Simulation summary

| crystal | space group | method | p-type doping limit above the valence-band top [eV] | n-type doping limit below the conduction-band bottom [eV] |
|---|---|---|---|---|
| Sn4SeS3 | Pm | the study of doping limits (r2SCAN+rVV10, against HSE06's band edges) | -0.47 | 0.084 |